Formula & Space group & Theory & Volume [Å³/atom] \\
\hline
Ti2IrGe2 & P4/mnc & PET-OMat-S (machine-learned potential) & 15.6 \\